compound & symmetry & functional & remark & result & observed \\
\hline
Ta & Im-3m, #229 & r2SCAN meta-GGA & - & DOS within ~0.2 eV of EF 1.251 states/eV per atom; mean Fermi velocity ⟨vF⟩ 6.190 10⁵ m/s; directionally averaged bare plasma frequency 8.847 eV; ρ × λ (directional average) 4.333 10⁻¹⁶ Ω m² & plasma energy 6.2 eV \\
CSi3 & P-4m2 & DFT (PBEsol) & doubtful & DOS within ~0.2 eV of EF 0.149 states/eV per atom & - \\